First-principles data

[r2SCAN] ordered Mg0.5Zn0.5Al2 [Pmmm, no. 47]: distance to the convex hull = 83 meV atom⁻¹, E_coh per atom = 2.89 eV atom⁻¹, D(EF) = 0.37 per eV per atom, bare electronic specific heat coefficient γ = 2.64 mJ/(mol K²), mass per unit volume = 3.26 g/cc
[r2SCAN] BaPd5In2 [Immm, no. 71]: distance to the convex hull = 103 meV atom⁻¹, E_coh per atom = 3.94 eV atom⁻¹, D(EF) = 0.33 per eV per atom, bare electronic specific heat coefficient γ = 6.16 mJ/(mol K²), mass per unit volume = 9.03 g/cc
[r2SCAN] Cr2Co3Ir3 [P-6m2, no. 187]: distance to the convex hull = 73 meV atom⁻¹, E_coh per atom = 5.40 eV atom⁻¹, D(EF) = 0.67 per eV per atom, bare electronic specific heat coefficient γ = 12.72 mJ/(mol K²), mass per unit volume = 13.9 g/cc, spin-orbit-corrected formation energy per atom = -0.087 eV atom⁻¹
[r2SCAN] BaSrAgZn [Amm2, no. 38]: distance to the convex hull = 22 meV atom⁻¹, E_coh per atom = 2.26 eV atom⁻¹, D(EF) = 0.79 per eV per atom, bare electronic specific heat coefficient γ = 7.44 mJ/(mol K²), mass per unit volume = 4.85 g/cc
[r2SCAN] SrMn6As4 [P-6m2, no. 187]: distance to the convex hull = 120 meV atom⁻¹, E_coh per atom = 3.47 eV atom⁻¹, D(EF) = 0.10 per eV per atom, bare electronic specific heat coefficient γ = 2.6 mJ/(mol K²), mass per unit volume = 6.05 g/cc
[r2SCAN] Pd3PtAu6 [P21/m, no. 11]: distance to the convex hull = 29 meV atom⁻¹, E_coh per atom = 3.92 eV atom⁻¹, D(EF) = 0.40 per eV per atom, bare electronic specific heat coefficient γ = 9.4 mJ/(mol K²), mass per unit volume = 17.13 g/cc, spin-orbit-corrected formation energy per atom = -0.073 eV atom⁻¹
[r2SCAN] Ti4Fe3Co [Pmmm, no. 47]: distance to the convex hull = 9 meV atom⁻¹, E_coh per atom = 4.95 eV atom⁻¹, D(EF) = 0.44 per eV per atom, bare electronic specific heat coefficient γ = 8.32 mJ/(mol K²), mass per unit volume = 6.64 g/cc
[r2SCAN] Nb4RuIr3 [Pmmm, no. 47]: distance to the convex hull = 60 meV atom⁻¹, E_coh per atom = 7.15 eV atom⁻¹, D(EF) = 0.83 per eV per atom, bare electronic specific heat coefficient γ = 15.60 mJ/(mol K²), mass per unit volume = 13.75 g/cc, spin-orbit-corrected formation energy per atom = -0.476 eV atom⁻¹
[r2SCAN] Ti6IrSb [Pm-3, no. 200]: distance to the convex hull = 16 meV atom⁻¹, E_coh per atom = 5.24 eV atom⁻¹, D(EF) = 1.14 per eV per atom, bare electronic specific heat coefficient γ = 21.60 mJ/(mol K²), mass per unit volume = 7.54 g/cc, spin-orbit-corrected formation energy per atom = -0.516 eV atom⁻¹
[r2SCAN] Fe2Ni5Pt5 [C2/m]: distance to the convex hull = 46 meV atom⁻¹, E_coh per atom = 5.27 eV atom⁻¹, D(EF) = 0.73 per eV per atom, bare electronic specific heat coefficient γ = 20.5 mJ/(mol K²), mass per unit volume = 14.68 g/cc, spin-orbit-corrected formation energy per atom = -0.179 eV atom⁻¹
[r2SCAN] ZrIr4Sn6 [I-42m, no. 121]: distance to the convex hull = 147 meV atom⁻¹, E_coh per atom = 5.19 eV atom⁻¹, D(EF) = 0.35 per eV per atom, bare electronic specific heat coefficient γ = 9.0 mJ/(mol K²), mass per unit volume = 11.25 g/cc, spin-orbit-corrected formation energy per atom = -0.288 eV atom⁻¹
[r2SCAN] Pt2GaSb [P-6m2]: distance to the convex hull = 42 meV atom⁻¹, E_coh per atom = 4.74 eV atom⁻¹, D(EF) = 0.36 per eV per atom, bare electronic specific heat coefficient γ = 3.36 mJ/(mol K²), mass per unit volume = 12.8 g/cc, spin-orbit-corrected formation energy per atom = -0.518 eV atom⁻¹